r²SCAN predicts that Rb4H4TeS3 in Cm has a lowest q = 0 optical phonon frequency ν_opt (minus sign if imaginary) of 31.63 cm^-1.
GGA-PBEsol predicts that Ba2BiNbO6 in C2/m has a lowest q = 0 optical phonon frequency ν_opt (minus sign if imaginary) of 62.41 cm^-1, a relative permittivity εr (electronic contribution, averaged over directions) of 6.063 and a zero-frequency electronic refractive index (directional average) of 2.462.
HSE06 predicts that orthorhombic Cd3STe2 in Imm2, no. 44 (-2% biaxial strain parallel to (001)) has a lowest q = 0 optical phonon frequency ν_opt (minus sign if imaginary) of 36.68 cm^-1.
r²SCAN predicts that rhombohedral ordered GeS0.2Se0.6Te0.2 in R3m, no. 160 has a lowest q = 0 optical phonon frequency ν_opt (minus sign if imaginary) of 34.93 cm^-1, an average κL at room temperature of 1.407 W/(m·K), a lattice thermal conductivity perpendicular to the c axis at room temperature of 1.783 W/(m·K), a lattice thermal conductivity κL along c at room temperature of 0.657 W/(m·K) and a Tr(κL)/3 at room temperature with zero isotopic mass variance of 1.418 W/(m·K).